Computed values

| Crystal | Symmetry | Method | Volume-normalised absorption cross-section of a small spherical particle in water over 400–700 nm [μm²/μm³] | Volume-normalised absorption cross-section of a small spherical particle in water over 700–1350 nm [μm²/μm³] |
|---|---|---|---|---|
| GaRh4La2Ge3 | P-4m2, tetragonal | r²SCAN | 19 | 6.3 |
| SnPtY | P-62m, hexagonal | r²SCAN | 12 | 3.2 |
| FeTaB4 | P6/mmm, hexagonal | r²SCAN | 11 | 4.4 |
| SnGa3Ni2La2 | Cmmm, orthorhombic | r²SCAN | 19 | 6.7 |